Computed values

| crystal | symmetry | theory | result |
|---|---|---|---|
| GeSi3O8 | P3 | RPBE | unit cell volume 198.3 Å³; number of atoms in the cell 12 |
| ErTiGe | #129 | PBEsol | unit cell volume (6 atoms) 122.2 Å³ |